With N12-SX, we obtain for RbGeH2 [C2, monoclinic] a unit cell volume (Z = 4) of 394.4 Å³. With r²SCAN+D3(BJ)-ATM, we obtain for GaAl2PSb2 [Cm, monoclinic] a conventional cell volume of 308.0 Å³ and a number of formula units Z of 2. Calculations on yttrium orthoniobate [Cmmm, orthorhombic] with MACE-MPA-0 (machine-learned potential) yield a unit cell volume (Z = 2) of 165.2 Å³. With DFT-PBE, we obtain for calcium nickel nitride [P4_2/mmc, tetragonal] a cell volume (Z = 2) of 89.52 Å³. With hybrid DFT (HSE06), we obtain for NaBaHgSb (sodium barium mercury antimonide) [F-43m, cubic] a cell volume V (Z = 4) of 525.1 Å³. With MACE-MPA-0 (machine-learned potential), we obtain for barium monosulfide [Pm-3m, cubic] a cell volume of 57.53 Å³ and a number of formula units Z of 1. With WC, we obtain for sodium yttrium sulfide [R3m, rhombohedral] a cell volume (hexagonal axes) of 273.5 Å³, a number of atoms in the cell of 12 and a volume per atom of 22.79 Å³. With DFT-PBEsol, we obtain for intermetallic Pd2Ga2Cd [P-3m1, trigonal] a unit-cell volume (5 atoms) of 86.38 Å³. Calculations on InAlSn3N4 (indium aluminum tin nitride) [P3m1, trigonal] with r²SCAN+rVV10 yield a unit-cell volume of 1411 Å³ and a number of atoms in the cell of 72. With DFT (r2SCAN), we obtain for GdErO2Se [P3m1] a volume of the unit cell (5 atoms) of 86.65 Å³. With DFT-PBE, we obtain for CdMnS2 (cadmium manganese sulfide) [P-3m1, trigonal] (remark: not the ground state) a unit cell volume (4 atoms) of 77.31 Å³ and a volume per atom of 19.33 Å³. With mBEEF, we obtain for intermetallic Au2In [I4/mmm, tetragonal] a cell volume V of 113.1 Å³ and a number of formula units Z of 2. Calculations on Hf3ZrC2N2 [C2/m] with DFT-PBE yield a unit cell volume of 195.9 Å³, a number of atoms in the cell of 16 and a volume per atom of 12.24 Å³. With r²SCAN+rVV10, we obtain for Ba6SnTe3I2 [C2/m] a unit-cell volume of 1060 Å³ and a number of atoms in the cell of 24. Calculations on intermetallic Re3Pd2 [P-3m1, trigonal] with BEEF-vdW yield a unit-cell volume (Z = 1) of 76.05 Å³. Calculations on UPt3Ge [P4mm] with DFT (r2SCAN) yield a unit cell volume (Z = 1) of 94.65 Å³.